## Ra$_3$Sn (Pnma, no. 62)
DFT (r2SCAN) results
rigidity modulus: 8 GPa
tensile modulus: 18 GPa